formula, symmetry, functional, result
triclinic Fe(NH3)(NH2)Cl, P1, r2SCAN+rVV10, unit cell volume 90.90 Å³; number of atoms in the cell 9; volume per atom 10.10 Å³
Ge2SeS, Pmc21, rev-vdW-DF2, unit cell volume 177.9 Å³; number of formula units Z 2; volume per atom 22.24 Å³
RuSe2, P42/mnm, PET-MAD-S 1.6 (machine-learned potential), cell volume V 122.0 Å³; number of formula units Z 2
orthorhombic TlHgCl3 (thallium mercury chloride), Pnma, GGA-PBEsol, volume of the conventional unit cell 544.2 Å³; number of atoms in the cell 20; volume per atom 27.21 Å³
rhombohedral Ag2TaNbO6 (silver tantalum niobium oxide), R3, MACE-MPA-0 (machine-learned potential), conventional cell volume (hexagonal axes) 380.4 Å³; number of formula units Z 3
MnSn, P213, HISS, volume of the unit cell 173.9 Å³; number of formula units Z 4; volume per atom 21.74 Å³
trigonal Pt3Si2 (platinum silicide), P-3m1, SCAN, unit-cell volume (5 atoms) 77.82 Å³
cubic In3GaAs4 (indium gallium arsenide), P-43m, LDA, unit cell volume 210.5 Å³; number of formula units Z 1
monoclinic SnTiSe3Te, Cm, r2SCAN+rVV10, unit cell volume (12 atoms) 316.1 Å³
monoclinic Gd2La2ON3, Pm, HSE, unit cell volume 132.0 Å³; number of atoms in the cell 8
RbNa2Au3BiAs, R3m, GGA-PBEsol, volume of the unit cell (hexagonal axes) 619.7 Å³; number of formula units Z 3; volume per atom 25.82 Å³
tetragonal SnPtS4 (tin platinum sulfide), P-4m2, PET-OMat-S (machine-learned potential), unit cell volume 547.0 Å³; number of formula units Z 4